Calculated properties

Task: estimate the DFT-r2SCAN result for Ba2Au5Zn5 (Amm2).
Answer: average imaginary part of the interband relative permittivity (800–2500 nm) 45

Q: What does r²SCAN+rVV10 give for HfNiTe₂ (Cmce)?
A: The average imaginary part of the interband relative permittivity (800–2500 nm) is 13.

Q: What does DFT-r2SCAN give for SnZr₄GeC₂ (P6̄m2)?
A: The average imaginary part of the interband relative permittivity (800–2500 nm) is 26.

Q: What does DFT-r2SCAN give for Pt₅Pd (P4/mmm)?
A: The average imaginary part of the interband relative permittivity (800–2500 nm) is 52.

Q: What does DFT-r2SCAN give for Al₅Ga₃Ca₂ (P4̄m2)?
A: The average imaginary part of the interband relative permittivity (800–2500 nm) is 20.

Q: What does DFT-r2SCAN give for GaCuBa₂ (P2₁/m)?
A: The average imaginary part of the interband relative permittivity (800–2500 nm) is 24.

Task: estimate the DFT-r2SCAN result for ScTi4Rh5 (P4/mmm).
Answer: average imaginary part of the interband relative permittivity (800–2500 nm) 29

Task: estimate the DFT-r2SCAN result for AlCoRh₂ (P4/mmm).
Answer: average imaginary part of the interband relative permittivity (800–2500 nm) 30

Task: estimate the DFT-r2SCAN result for RuBaN₃ (Cmcm).
Answer: average imaginary part of the interband relative permittivity (800–2500 nm) 14

Q: What does DFT-r2SCAN give for SnHf₂ (Pnma)?
A: The average imaginary part of the interband relative permittivity (800–2500 nm) is 35.

Task: estimate the DFT-r2SCAN result for Au₂NiSc (I4̄m2).
Answer: average imaginary part of the interband relative permittivity (800–2500 nm) 15

Q: What does DFT-r2SCAN give for ZnRu₆P₄ (P6̄m2)?
A: The average imaginary part of the interband relative permittivity (800–2500 nm) is 37.

Q: What does DFT-r2SCAN give for La4Ir2Ge (I-42d)?
A: The average imaginary part of the interband relative permittivity (800–2500 nm) is 29.

Task: estimate the DFT-r2SCAN result for NiCa₂C₂ (C2/c).
Answer: average imaginary part of the interband relative permittivity (800–2500 nm) 9.0

Q: What does DFT-r2SCAN give for Al₃IrNi₂Ti₃ (P6̄2m)?
A: The average imaginary part of the interband relative permittivity (800–2500 nm) is 29.

Task: estimate the DFT-r2SCAN result for Ta₃B₂ (P4/mbm).
Answer: average imaginary part of the interband relative permittivity (800–2500 nm) 30

Q: What does DFT-r2SCAN give for AlTa₃C (Cmcm)?
A: The average imaginary part of the interband relative permittivity (800–2500 nm) is 32.

Q: What does DFT-r2SCAN give for AlInAg₂Y₄ (R3̄m)?
A: The average imaginary part of the interband relative permittivity (800–2500 nm) is 30.

Q: What does DFT-r2SCAN give for Ga₅Mg₂ (I4/mmm)?
A: The average imaginary part of the interband relative permittivity (800–2500 nm) is 44.

Task: estimate the DFT-r2SCAN result for Ga₃PtSc₃Ge₂ (P6̄2m).
Answer: average imaginary part of the interband relative permittivity (800–2500 nm) 19

Q: What does DFT-r2SCAN give for Ba3CaPd8 (R3m)?
A: The average imaginary part of the interband relative permittivity (800–2500 nm) is 21.

Q: What does DFT-r2SCAN give for Ni5In3Sn2 (Cmcm)?
A: The average imaginary part of the interband relative permittivity (800–2500 nm) is 27.

Q: What does DFT-r2SCAN give for Ag₇Cu₂Pd₂ (C2/m)?
A: The average imaginary part of the interband relative permittivity (800–2500 nm) is 26.

Q: What does DFT-r2SCAN give for Al₂Pd₃Hf₃ (P6₃/mcm)?
A: The average imaginary part of the interband relative permittivity (800–2500 nm) is 35.